When trigonal BeMgTe2 [P3] is calculated with PET-MAD, harmonic, at constant volume, on a structure that the potential relaxed and DFT didn't, the MLIP harmonic C_V(298 K) is 88.8 J/(mol K).
When rock salt ScS [Fm-3m] is calculated with a learned potential, harmonic, at constant volume, without any electrons' part, on a structure that the potential relaxed and DFT didn't, the MLIP harmonic C_V(298 K) is 44.4 J/(mol K).
We ran PET-OMat, harmonic, at constant volume, on a structure that the potential relaxed and DFT didn't on monoclinic IrCrSi2 [P21/c] and found that its MLIP harmonic C_V(298 K) is 87.2 J/(mol K).
We ran a learned potential, harmonic, at constant volume, without any electrons' part, on a structure that the potential relaxed and DFT didn't on orthorhombic Sc3Sb2Se [Immm] and found that its MLIP harmonic C_V(298 K) is 141.6 J/(mol K).
We ran a learned potential, harmonic, at constant volume, without any electrons' part, on a structure that the potential relaxed and DFT didn't on tetragonal Ru4TiSi3 [I41/amd] and found that its MLIP harmonic C_V(298 K) is 175.2 J/(mol K).
We ran a learned potential, harmonic, at constant volume, on a structure that the potential relaxed and DFT didn't on hexagonal Ti3GeN2 [P63/mmc] (element: Ge, at: M) and found that its MLIP harmonic C_V(298 K) is 117.0 J/(mol K).
When monoclinic MoSbO5 [Pc] is calculated with PET-MAD, harmonic, at constant volume, on a structure that the potential relaxed and DFT didn't, the MLIP harmonic C_V(298 K) is 130.9 J/(mol K).
When Be31FeO32 [Fmm2] is calculated with a learned potential, harmonic, at constant volume, without any electrons' part, on a structure that the potential relaxed and DFT didn't, the MLIP harmonic C_V(298 K) is 819 J/(mol K).
When monoclinic TiHfNi2Sm4O12 [P21/m] is calculated with a learned potential, harmonic, at constant volume, without any electrons' part, on a structure that the potential relaxed and DFT didn't, the MLIP harmonic C_V(298 K) is 400 J/(mol K).
When SnVO2 [P21/c] is calculated with PET-OMat, harmonic, at constant volume, on a structure that the potential relaxed and DFT didn't, the MLIP harmonic C_V(298 K) is 82.4 J/(mol K).
When CoHf2Se6 [P-3m1] is calculated with PET-MAD, harmonic, at constant volume, on a structure that the potential relaxed and DFT didn't, the MLIP harmonic C_V(298 K) is 214.2 J/(mol K).
We ran PET-MAD, harmonic, at constant volume, on a structure that the potential relaxed and DFT didn't on tetragonal Sr2SbF [P4/nmm] and found that its MLIP harmonic C_V(298 K) is 95.2 J/(mol K).
When monoclinic Y2O4 [C2/m] is calculated with a learned potential, harmonic, at constant volume, without any electrons' part, on a structure that the potential relaxed and DFT didn't, the MLIP harmonic C_V(298 K) is 115.8 J/(mol K).
When orthorhombic Ni3NbP3 [Pbam] is calculated with PET-MAD, harmonic, at constant volume, on a structure that the potential relaxed and DFT didn't, the MLIP harmonic C_V(298 K) is 154.0 J/(mol K).
We ran a learned potential, harmonic, at constant volume, without any electrons' part, on a structure that the potential relaxed and DFT didn't on hexagonal Pt3Zr5 [P63/mcm] and found that its MLIP harmonic C_V(298 K) is 192.0 J/(mol K).
When monoclinic TiCrSbO6 [P2/c] is calculated with a learned potential, harmonic, at constant volume, on a structure that the potential relaxed and DFT didn't, the MLIP harmonic C_V(298 K) is 157.5 J/(mol K).
We ran a learned potential, harmonic, at constant volume, without any electrons' part, on a structure that the potential relaxed and DFT didn't on rhombohedral ScYO3 [R-3] and found that its MLIP harmonic C_V(298 K) is 97.0 J/(mol K).
We ran a learned potential, harmonic, at constant volume, without any electrons' part, on a structure that the potential relaxed and DFT didn't on triclinic Ta8Zn15PbN24 [P1] (element: Pb) and found that its MLIP harmonic C_V(298 K) is 912 J/(mol K).
We ran PET-MAD, harmonic, at constant volume, on a structure that the potential relaxed and DFT didn't on triclinic La2Ba3Sb4 [P-1] and found that its MLIP harmonic C_V(298 K) is 221.4 J/(mol K).
We ran a learned potential, harmonic, at constant volume, without any electrons' part, on a structure that the potential relaxed and DFT didn't on triclinic CrGdSr7Ba15As16 [P1] and found that its MLIP harmonic C_V(298 K) is 972 J/(mol K).
We ran PET-MAD, harmonic, at constant volume, on a structure that the potential relaxed and DFT didn't on monoclinic GeTeSe4 [P21/m] and found that its MLIP harmonic C_V(298 K) is 143.4 J/(mol K).
When monoclinic SnBa2O3 [P21/c] is calculated with PET-MAD, harmonic, at constant volume, on a structure that the potential relaxed and DFT didn't, the MLIP harmonic C_V(298 K) is 133.2 J/(mol K).
When CoAlB [P-62m] is calculated with PET-MAD, harmonic, at constant volume, on a structure that the potential relaxed and DFT didn't, the MLIP harmonic C_V(298 K) is 57.0 J/(mol K).
Measurements on NiF2 (P42/mnm) find a heat capacity of 15.31 cal/(mol K) (298 K). When NiF2 [Pa-3] is calculated with a learned potential, harmonic, at constant volume, without any electrons' part, on a structure that the potential relaxed and DFT didn't, the MLIP harmonic C_V(298 K) is 61.8 J/(mol K).
We ran a learned potential, harmonic, at constant volume, without any electrons' part, on a structure that the potential relaxed and DFT didn't on trigonal SnCd12Mg2Sr6As14 [P-3] (element: Sn) and found that its MLIP harmonic C_V(298 K) is 840 J/(mol K).
When monoclinic RuCa2O5 [C2] is calculated with PET-OMat, harmonic, at constant volume, on a structure that the potential relaxed and DFT didn't, the MLIP harmonic C_V(298 K) is 162.4 J/(mol K).
When cubic PaBiK2O6 [Fm-3m] is calculated with PET-MAD, harmonic, at constant volume, on a structure that the potential relaxed and DFT didn't, the MLIP harmonic C_V(298 K) is 211 J/(mol K).
When Ba3Al2TiB2O10F2 [Amm2] is calculated with a learned potential, harmonic, at constant volume, without any electrons' part, on a structure that the potential relaxed and DFT didn't, the MLIP harmonic C_V(298 K) is 356 J/(mol K).
We ran a learned potential, harmonic, at constant volume, on a structure that the potential relaxed and DFT didn't on monoclinic RbHS3 [P21] and found that its MLIP harmonic C_V(298 K) is 98.0 J/(mol K).
When In3WN5 [P21] is calculated with PET-MAD, harmonic, at constant volume, on a structure that the potential relaxed and DFT didn't, the MLIP harmonic C_V(298 K) is 170.1 J/(mol K).
We ran a learned potential, harmonic, at constant volume, without any electrons' part, on a structure that the potential relaxed and DFT didn't on orthorhombic Sn4Pd [Ccce] and found that its MLIP harmonic C_V(298 K) is 122.0 J/(mol K).
When monoclinic VGaO4 [C2/m] is calculated with a learned potential, harmonic, at constant volume, without any electrons' part, on a structure that the potential relaxed and DFT didn't, the MLIP harmonic C_V(298 K) is 108.0 J/(mol K).